Computed values

In3NiCo2 (space group P4/mmm); PBEsol; conventional cell volume: 88.22 Å³; number of atoms in the cell: 6
PbSn7Rh4 (space group P-43m); r2SCAN; unit cell volume: 260.0 Å³; number of formula units Z: 1
SnNi (space group P6_3/mmc); LDA; volume of the conventional unit cell (Z = 2): 65.71 Å³
PrZrCl7 (space group P-1); r²SCAN+rVV10; conventional cell volume (18 atoms): 559.8 Å³; volume per atom: 31.10 Å³
Zn3SnO4 (space group P3m1); MACE-MPA-0 (machine-learned potential); unit cell volume: 110.6 Å³; number of atoms in the cell: 8
Pt3Fe5 (space group Im-3m); EAM (force field); cell volume (Z = 2): 189.9 Å³
Sc2HfAl3 (space group Imma); r2SCAN; unit-cell volume: 456.7 Å³; number of formula units Z: 4
Hg3Te2I2 (space group I2_13); r²SCAN+D4; unit-cell volume (28 atoms): 1017 Å³
AuCs3Se (space group P4/nmm); r²SCAN+rVV10; unit-cell volume (Z = 4): 878.4 Å³; volume per atom: 43.92 Å³
NiPtGeSi (space group Pm); LDA; volume of the unit cell: 109.2 Å³; number of atoms in the cell: 8; volume per atom: 13.65 Å³
NaGaO2 (space group R-3m); r²SCAN+rVV10; cell volume (hexagonal axes, Z = 3): 121.2 Å³
Zn2CuO3 (space group I4/mmm); PBEsol; cell volume V (12 atoms): 114.9 Å³